Simulation summary

When magnesium titanium telluride (MgTiTe2) (P63/mmc) is calculated with r2SCAN, the volume of the unit cell is 191.4 Å³, the number of atoms in the cell is 8 and the volume per atom is 23.92 Å³.

When yttrium scandium aluminum germanide (YSc3Al4Ge4) (Cm) is calculated with SevenNet-0 (machine-learned potential), the unit-cell volume (Z = 2) is 452.8 Å³.

When TeOBr2Cl2 (P1) is calculated with optB86b-vdW, the cell volume is 169.9 Å³ and the number of atoms in the cell is 6.

When RbOs2O6 beta-pyrochlore is calculated with r2SCAN, the unit-cell volume is 1037 Å³, the number of formula units Z is 8 and the volume per atom is 14.40 Å³.

When FeNi2 intermetallic (P-3m1) is calculated with PBEsol, the unit cell volume (Z = 1) is 31.85 Å³.

We ran PBEsol on Sn2TiTaO6 (Pmm2) and found that its volume of the unit cell is 127.5 Å³, its number of formula units Z is 1 and its volume per atom is 12.75 Å³.

When ordered AlP0.6As0.4 (I-4m2) is calculated with LAK, the conventional cell volume (20 atoms) is 436.5 Å³.

When rocksalt ScSb is calculated with PET-OMAD-S (machine-learned potential), the cell volume (Z = 4) is 195.4 Å³.

When SiC2 (P-3m1) is calculated with GFN1-xTB (tight binding), the unit cell volume is 56.30 Å³, the number of formula units Z is 2 and the volume per atom is 9.383 Å³.

When barium silver oxide (Ba2AgO3) (Immm) is calculated with HSE06, the volume of the unit cell is 217.3 Å³ and the number of atoms in the cell is 12.

We ran r2SCAN on orthorhombic AgGaSe2 and found that its cell volume is 399.2 Å³ and its number of formula units Z is 4.

We ran HSEsol on β-HgS (F-43m) and found that its unit cell volume (Z = 4) is 200.0 Å³.

When lead iodide (PbI2) (Cmce) is calculated with optB86b-vdW, the unit-cell volume is 513.6 Å³ and the number of formula units Z is 4.

When CsMgZn3As3 (Pmm2) is calculated with r2SCAN, the cell volume (Z = 1) is 192.7 Å³.

When lithium thulium manganese oxide (LiTm4MnO8) (Cmmm) is calculated with PBE+U, the cell volume V (28 atoms) is 318.4 Å³.

We ran MS2 on Cd2SeTe (R3m) and found that its volume of the unit cell (hexagonal axes) is 375.3 Å³ and its number of formula units Z is 3.